Calculated properties

formula & symmetry & method & remark & formation energy from the elements [eV atom⁻¹] \\
\hline
tetragonal MgC & P4$_{2}$/mnm & r²SCAN+rVV10 & - & 0.33 \\
monoclinic RbZn$_{2}$I$_{5}$ & C2 & r²SCAN+D3(BJ) & doubtful: it includes the strain energy of another functional's geometry & -1.16 \\